F1 Fe1 H2 O2 in Cc
functional: r2SCAN+U
conventional cell volume (Z = 4): 201.4 Å³
volume per atom: 8.390 Å³

HfTa₂O₇ (hafnium tantalum oxide) in Pnna
functional: r²SCAN
conventional cell volume (Z = 4): 488.4 Å³

BaCu2As2 in I4/mmm
functional: LDA
conventional cell volume: 191.5 Å³
number of atoms in the cell: 10

Ag₂OsBr₆ (silver osmium bromide) in R-3
functional: r2SCAN+rVV10
conventional cell volume (hexagonal axes): 708.2 Å³
number of atoms in the cell: 27
volume per atom: 26.23 Å³

CoAl in P213
functional: PET-OMat-S (machine-learned potential)
conventional cell volume (Z = 4): 96.98 Å³

MnAu2 in I4/mmm
functional: PBEsol
conventional cell volume: 97.03 Å³
number of formula units Z: 2

Nb₅C₂ (niobium carbide) in C2/c
functional: r²SCAN
conventional cell volume: 414.4 Å³
number of atoms in the cell: 28

Ag1 Ge1 In1 S4 in I-4
functional: r²SCAN
conventional cell volume (Z = 2): 347.6 Å³

K2GeAs2 in Ibam
functional: PBEsol
conventional cell volume (20 atoms): 603.5 Å³
volume per atom: 30.17 Å³

Ga1 Mg2 Si1 Sr2 in P2₁/m
functional: PET-OMAD-S (machine-learned potential)
conventional cell volume (Z = 2): 312.5 Å³

BaMg₂AgSi (barium magnesium silver silicide) in I4mm
functional: LDA
conventional cell volume: 235.6 Å³
number of atoms in the cell: 10

MgCdZnO₃ (magnesium cadmium zinc oxide) in P3m1
functional: SevenNet-0 (machine-learned potential)
conventional cell volume (6 atoms): 66.85 Å³